rock-salt vanadium mononitride (Fm-3m, #225) | DFT-LDA | volume of the unit cell 66.05 Å³ | number of atoms in the cell 8
MoNaO2 (P-1, #2) | hybrid DFT (HSE06) | unit cell volume (Z = 4) 167.4 Å³
AlScZn3O6 (R3m, #160) | DFT (r2SCAN) | volume of the conventional unit cell (hexagonal axes) 368.3 Å³ | number of atoms in the cell 33
CaI2 (R-3m) | rVV10 | unit cell volume (hexagonal axes, 9 atoms) 362.5 Å³ | volume per atom 40.28 Å³
Fe5Ta4Sc (P4/mmm, #123) | PET-OMat-S (machine-learned potential) | unit-cell volume 145.2 Å³ | number of formula units Z 1
Ti2C (dititanium carbide) (Fd-3m, #227) | DFT (r2SCAN) | cell volume (Z = 16) 640.6 Å³
MoNbS4 (P-6m2, #187) | GFN1-xTB (tight binding) | unit-cell volume 102.3 Å³ | number of atoms in the cell 6
Mn2PrGe2 (I4/mmm, #139) | DFT (r2SCAN) | cell volume V 192.5 Å³ | number of atoms in the cell 10 | volume per atom 19.25 Å³